Simulation summary

Calculations on Cr3Au (Pm-3n) with DFT (PBEsol) yield a volumetric mass density of 11.60 g/cm3, a mean distance to the closest neighbouring atom of 2.398 Å, an a-axis length of 4.659 Å and a mean bond length at the Cr site for 14-fold coordination of 2.707 Å.

Calculations on TiTa2C2 (Immm) with r2SCAN meta-GGA yield a volumetric mass density of 11.33 g/cm3, a mean distance to the closest neighbouring atom of 2.155 Å, an a-axis length of 3.131 Å, a unit-cell parameter b of 4.359 Å, a unit cell dimension c of 9.314 Å and a Ta-site bond length averaged over the 4 nearest neighbours of 2.166 Å.

With r2SCAN+rVV10, we obtain for La₃Au₃Sb₄ (I4̄3d) a volumetric mass density of 9.44 g/cm3, a ΔE vs. competing phases of -71 meV/atom and a cohesive energy of 4.58 eV/atom.

With r2SCAN+rVV10, we obtain for Mg2RuH6 (Fm-3m) a volumetric mass density of 3.63 g/cm3, a ΔE vs. competing phases of -102 meV/atom and a cohesive energy of 3.11 eV/atom.

With r2SCAN meta-GGA, we obtain for KCo₂Ge₂ (I4/mmm) a volumetric mass density of 5.18 g/cm3, a ΔE vs. competing phases of 166 meV/atom, a cohesive energy of 3.60 eV/atom and a DOS at EF of 0.61 per eV per atom.

Calculations on amorphous Fe52B32Co16 with r2SCAN meta-GGA (remark: a learned potential made the glass) yield a specific mass of 7.30 g/cm3.

Calculations on Pd₃P₂O₈ (P1̄) with r2SCAN meta-GGA yield a volumetric mass density of 4.760 g/cm3, a mean distance to the closest neighbouring atom of 1.643 Å, an a-axis length of 5.118 Å, a unit-cell parameter b of 6.184 Å, a unit cell dimension c of 6.222 Å and a Pd-site bond length averaged over the 4 nearest neighbours of 2.018 Å.

Calculations on PdGeSb₂S₆ (R3̄m) with r2SCAN+rVV10 yield a volumetric mass density of 4.84 g/cm3, a ΔE vs. competing phases of 177 meV/atom, a cohesive energy of 3.45 eV/atom and a DOS at EF of 0.04 per eV per atom.

With r2SCAN+U, we obtain for Co₂Mn₄O₁₁ (P1̄) a volumetric mass density of 5.52 g/cm3 and a ΔE vs. competing phases of 42 meV/atom.

Calculations on SrSb3 (C2/m) with r2SCAN meta-GGA yield a volumetric mass density of 5.70 g/cm3, a ΔE vs. competing phases of 0 meV/atom and a DOS at EF of 0.14 per eV per atom.

With r2SCAN meta-GGA, we obtain for Rh₄Zn₃Al (I4/mmm) a volumetric mass density of 9.944 g/cm3, a mean distance to the closest neighbouring atom of 2.575 Å, an a-axis length of 4.215 Å, a unit cell dimension c of 11.93 Å and a Rh-site bond length averaged over the 12 nearest neighbours of 2.712 Å.

With r2SCAN+U, we obtain for Pr₂MnTiO₆ (P2₁/c) a volumetric mass density of 6.32 g/cm3 and a ΔE vs. competing phases of -26 meV/atom.